Calculated properties

F$_6$GaPd (P$\bar{1}$), temperature: 300 K by r2SCAN → lattice thermal conductivity within one 100 nm grain (a) 6.7 W/(m K), lattice thermal conductivity within one 100 nm grain (b) 5.5 W/(m K), lattice thermal conductivity within one 100 nm grain (c) 8.3 W/(m K)
CsFS$_2$Th (P2$_1$/m) by r2SCAN+rVV10 → hole mass (along c) 2.1 m_e, hole mass (along b) 2.5 m_e
Au$_{14}$GaZn (Cmmm) by r2SCAN → states at Fermi level with spin-orbit coupling 0.33 per eV per atom
Ba$_3$CaCo$_2$O$_8$ (P$\bar{3}$m1) by HSE06 (remark: not the ground state) → largest spin moment on one atom 3.179 μB
Fr5O6At (C2/m) by HSE06 → computed least direct gap 2.28 eV, computed band gap with spin-orbit coupling 2.29 eV, computed least direct gap with spin-orbit coupling 2.29 eV
Al$_2$NTi$_6$ (I4/mmm) by r2SCAN → field gradient Vzz (Al) -0.02 ×10²¹ V/m², field gradient Vzz (N) 0.33 ×10²¹ V/m², field gradient's asymmetry (N) 0.00, quadrupole coupling size (N) 0.161 MHz, highest NQR line (N) 0.121 MHz
As$_2$S$_5$ (arsenic pentasulfide) (Fdd2) by r2SCAN → energy of formation -0.1 eV per atom [measured: As2S5 (amorphous): formation enthalpy = -146 kJ/mol (298.15 K)]
delta-uranium trioxide by r2SCAN+U → bulk modulus 163 GPa
CuHfInPd (F$\bar{4}$3m) by r2SCAN+rVV10 → density of states within about 0.2 eV of the Fermi level 0.356 states/eV per atom, mean Fermi velocity 5.453 10⁵ m/s
AlClH$_4$Na$_2$O$_4$ (P4/nmm) by r2SCAN → field gradient Vzz (Na) 1.54 ×10²¹ V/m², field gradient's asymmetry (Na) 0.04, quadrupole coupling size (Na) 3.88 MHz, highest NQR line (Na) 1.94 MHz, field gradient Vzz (Al) 0.31 ×10²¹ V/m², field gradient's asymmetry (Al) 0.00
HgIn2Se4 (P-42m) by HSE06 → energy of formation -0.6 eV per atom
Al$_3$As$_2$Bi (Imm2), at the lattice parameters of Al$_3$As$_2$Sb by HSE06 → computed smallest direct gap 1.236 eV
(211) Eu$_3$GaO surface (Imma) by r2SCAN → surface energy 0.9 J/m²
HfHgTe$_2$ (R$\bar{3}$m) by PET-OMAD-S (machine-learned potential) → energy of formation -0.5 eV per atom
CaGe$_2$PdRu (I$\bar{4}$m2), Cu$_{\mathrm{Pd}}$, substituted fraction x = 1/5 by BLYP (remark: doubtful: it includes the strain energy of another functional's geometry) → substitution energy 1.1 eV
FHIn (C2/m) by r2SCAN+rVV10 → quadrupole coupling size (H) 0.214 MHz, highest NQR line (H) 0.160 MHz, field gradient Vzz (F) -4.27 ×10²¹ V/m², field gradient's asymmetry (F) 0.68
BiO$_6$SbSn (P$\bar{3}$1c), small electron polaron by r2SCAN (remark: no self-trapped carrier was found) → trapping energy 0.00 eV
amorphous Si0.7Sc0.3O1.85 on 4H-SiC by r2SCAN (remark: a learned potential made the glass) → insulator density 2.528 g/cm³, insulator's optical permittivity 2.528
amorphous 62Ga$_2$O$_3$-38In$_2$O$_3$ (mol%) by r2SCAN+rVV10 (remark: a learned potential made the glass; this method failed its lab check; its conductivities tend to be low) → Allen-Feldman thermal conductivity (100 K) 0.454 W/(m K), Allen-Feldman thermal conductivity (150 K) 0.597 W/(m K), Allen-Feldman thermal conductivity (200 K) 0.694 W/(m K), Allen-Feldman thermal conductivity (250 K) 0.761 W/(m K), Allen-Feldman thermal conductivity (400 K) 0.865 W/(m K), Allen-Feldman thermal conductivity (500 K) 0.897 W/(m K)
Rb$_2$S$_4$U (I4/mmm) by r2SCAN+rVV10 → energy above hull 25 meV/atom, cohesive energy 4.34 eV/atom, density 4.11 g/cm³, formation energy with spin-orbit coupling -1.504 eV/atom
In$_3$Mg$_3$Pt$_2$Rh (P$\bar{6}$2m) by r2SCAN → colour CIELAB (L*) 84, colour CIELAB (a*) 3, colour CIELAB (b*) 4, colour CIELAB (C*) 5
AuInTi (F$\bar{4}$3m), (001)-plane biaxial strain: +3%, cell clamped out of plane by PBEsol → energy relative to the unstrained cell 26.76 meV/atom, mean in-plane stress, positive in tension 6.699 GPa
Mg$_2$O$_8$Se$_3$ (P$\bar{1}$) by r2SCAN → energy above hull 48 meV/atom, cohesive energy 4.11 eV/atom, density 4.04 g/cm³
AlCu$_2$GaTe$_4$ (I$\bar{4}$2m), p-type transport by r2SCAN+SOC (remark: The undoped crystal's own electrons and holes change the coefficient by 10 μV/K or more up to 10¹⁸ per cm³ at 600 K and up to 10¹⁹ at 900 K, and the second set's often at heavier doping and lower temperature too. Those values, of which some even have their sign reversed, hang on the gap, and on giving electrons and holes the same relaxation time. r2SCAN usually makes a gap too narrow. HSE06 gives these bands a gap of 0.88 eV) → highest power factor over relaxation time (with a coefficient of at least 100 microvolt per K, 600 K) 19 ×10¹⁰ W/(m K² s)